Calculations on monoclinic BaCs2F6Sr [P21/c] with r2SCAN meta-GGA yield a field gradient Vzz (Cs) of -4.35 ×10²¹ V/m², a field gradient's asymmetry (Cs) of 0.22, a quadrupole coupling size (Cs) of 0.361 MHz, a highest NQR line (Cs) of 0.077 MHz, a field gradient Vzz (Ba) of 2.25 ×10²¹ V/m² and a field gradient's asymmetry (Ba) of 0.24.